crystal	symmetry	functional	unit cell volume [Å³]	number of formula units Z
Co$_{10}$Pd$_{5}$Ni	Pm	EAM (force field)	198.7	1